First-principles data

tetragonal YOF (space group P4/nmm) by a learned potential, harmonic, at constant volume, on a structure that the potential relaxed and DFT didn't -> constant-volume heat capacity CV at 298 K (MLIP, harmonic approximation) 61.2 J/(mol K)
ScZr3MoTc7 (space group P3m1) by a learned potential, harmonic, at constant volume, without any electrons' part, on a structure that the potential relaxed and DFT didn't -> constant-volume heat capacity CV at 298 K (MLIP, harmonic approximation) 282 J/(mol K)
FeLi4Si2O7 (space group Cc) by a learned potential, harmonic, at constant volume, on a structure that the potential relaxed and DFT didn't -> constant-volume heat capacity CV at 298 K (MLIP, harmonic approximation) 232 J/(mol K)
Ni4HfAs4 (space group I4_1/amd) by PET-OMat, harmonic, at constant volume, on a structure that the potential relaxed and DFT didn't -> constant-volume heat capacity CV at 298 K (MLIP, harmonic approximation) 211.5 J/(mol K)
Nb2Ba3S7 (space group I4/mmm) by a learned potential, harmonic, at constant volume, without any electrons' part, on a structure that the potential relaxed and DFT didn't -> constant-volume heat capacity CV at 298 K (MLIP, harmonic approximation) 276 J/(mol K)
HgMg2S3 (space group Fdd2) by a learned potential, harmonic, at constant volume, on a structure that the potential relaxed and DFT didn't -> constant-volume heat capacity CV at 298 K (MLIP, harmonic approximation) 133.2 J/(mol K)
InBeCdAgTe4 (space group Pc) by a learned potential, harmonic, at constant volume, on a structure that the potential relaxed and DFT didn't -> constant-volume heat capacity CV at 298 K (MLIP, harmonic approximation) 187.2 J/(mol K)
Ni2TcNb5B6 (space group Amm2), element: Tc by a learned potential, harmonic, at constant volume, without any electrons' part, on a structure that the potential relaxed and DFT didn't -> constant-volume heat capacity CV at 298 K (MLIP, harmonic approximation) 267 J/(mol K)
CuY3As2O2 (space group Pnma) by PET-MAD, harmonic, at constant volume, on a structure that the potential relaxed and DFT didn't -> constant-volume heat capacity CV at 298 K (MLIP, harmonic approximation) 177.6 J/(mol K)
Ru4TiSi3 (space group I4_1/amd) by a learned potential, harmonic, at constant volume, without any electrons' part, on a structure that the potential relaxed and DFT didn't -> constant-volume heat capacity CV at 298 K (MLIP, harmonic approximation) 175.2 J/(mol K)
HfBa3Se5 (space group C2/c) by PET-MAD, harmonic, at constant volume, on a structure that the potential relaxed and DFT didn't -> constant-volume heat capacity CV at 298 K (MLIP, harmonic approximation) 218.7 J/(mol K)
AlZr5Si2N (space group C2/c) by a learned potential, harmonic, at constant volume, without any electrons' part, on a structure that the potential relaxed and DFT didn't -> constant-volume heat capacity CV at 298 K (MLIP, harmonic approximation) 197.1 J/(mol K)
ScLaC2 (space group C2/m) by PET-MAD, harmonic, at constant volume, on a structure that the potential relaxed and DFT didn't -> constant-volume heat capacity CV at 298 K (MLIP, harmonic approximation) 82.4 J/(mol K)
Ge5Te3 (space group Cmcm) by PET-MAD, harmonic, at constant volume, on a structure that the potential relaxed and DFT didn't -> constant-volume heat capacity CV at 298 K (MLIP, harmonic approximation) 188.8 J/(mol K)
Mg4Y2C3Se (space group P-3m1), at: M by PET-MAD, harmonic, at constant volume, on a structure that the potential relaxed and DFT didn't -> constant-volume heat capacity CV at 298 K (MLIP, harmonic approximation) 206 J/(mol K)
Zn3Cu2O4 (space group Pca2_1) by PET-MAD, harmonic, at constant volume, on a structure that the potential relaxed and DFT didn't -> constant-volume heat capacity CV at 298 K (MLIP, harmonic approximation) 181.8 J/(mol K)
Na3Si3N5 (space group Cm) by a learned potential, harmonic, at constant volume, without any electrons' part, on a structure that the potential relaxed and DFT didn't -> constant-volume heat capacity CV at 298 K (MLIP, harmonic approximation) 180 J/(mol K)
Hg10AuPd5Na2 (space group Immm), element: Na by a learned potential, harmonic, at constant volume, without any electrons' part, on a structure that the potential relaxed and DFT didn't -> constant-volume heat capacity CV at 298 K (MLIP, harmonic approximation) 439 J/(mol K)
OsRhYS5 (space group C2/m) by PET-MAD, harmonic, at constant volume, on a structure that the potential relaxed and DFT didn't -> constant-volume heat capacity CV at 298 K (MLIP, harmonic approximation) 176.8 J/(mol K)
Zn2Lu2O5 (space group C2/m) by PET-MAD, harmonic, at constant volume, on a structure that the potential relaxed and DFT didn't -> constant-volume heat capacity CV at 298 K (MLIP, harmonic approximation) 183.6 J/(mol K)
WB6 (space group R-3c) by PET-MAD, harmonic, at constant volume, on a structure that the potential relaxed and DFT didn't -> constant-volume heat capacity CV at 298 K (MLIP, harmonic approximation) 96.6 J/(mol K)
rock-salt scandium monoselenide (ScSe), at: L by a learned potential, harmonic, at constant volume, without any electrons' part, on a structure that the potential relaxed and DFT didn't -> constant-volume heat capacity CV at 298 K (MLIP, harmonic approximation) 47.0 J/(mol K)
NiMg2P2 (space group Immm) by PET-MAD, harmonic, at constant volume, on a structure that the potential relaxed and DFT didn't -> constant-volume heat capacity CV at 298 K (MLIP, harmonic approximation) 110.5 J/(mol K)
Ga8Si7CO28 (space group P1) by a learned potential, harmonic, at constant volume, without any electrons' part, on a structure that the potential relaxed and DFT didn't -> constant-volume heat capacity CV at 298 K (MLIP, harmonic approximation) 695 J/(mol K)
AlGaBN3 (space group P1) by PET-MAD, harmonic, at constant volume, on a structure that the potential relaxed and DFT didn't -> constant-volume heat capacity CV at 298 K (MLIP, harmonic approximation) 84.6 J/(mol K)
Rb2NH2Cl (space group P2_1/m) by a learned potential, harmonic, at constant volume, without any electrons' part, on a structure that the potential relaxed and DFT didn't -> constant-volume heat capacity CV at 298 K (MLIP, harmonic approximation) 112.8 J/(mol K)
BF3 (space group P63/m) by a learned potential, harmonic, at constant volume, without any electrons' part, on a structure that the potential relaxed and DFT didn't -> constant-volume heat capacity CV at 298 K (MLIP, harmonic approximation) 66.4 J/(mol K)
AgSiTe2 (space group P-1) by PET-MAD, harmonic, at constant volume, on a structure that the potential relaxed and DFT didn't -> constant-volume heat capacity CV at 298 K (MLIP, harmonic approximation) 93.6 J/(mol K)
wurtzite-derived β-copper gallium oxide (CuGaO2) by a learned potential, harmonic, at constant volume, without any electrons' part, on a structure that the potential relaxed and DFT didn't -> constant-volume heat capacity CV at 298 K (MLIP, harmonic approximation) 78.4 J/(mol K)
AlGa4LuLa2O12 (space group I4_1/acd) by a learned potential, harmonic, at constant volume, on a structure that the potential relaxed and DFT didn't -> constant-volume heat capacity CV at 298 K (MLIP, harmonic approximation) 376 J/(mol K)
Sn6Rh2Ge (space group P-3m1) by PET-MAD, harmonic, at constant volume, on a structure that the potential relaxed and DFT didn't -> constant-volume heat capacity CV at 298 K (MLIP, harmonic approximation) 216.0 J/(mol K)
alpha-quartz silicon dioxide (SiO2) by a learned potential, harmonic, at constant volume, on a structure that the potential relaxed and DFT didn't -> constant-volume heat capacity CV at 298 K (MLIP, harmonic approximation) 43.5 J/(mol K); vs expt.: heat capacity = 44.43 J/(mol K) (alpha, 298 K)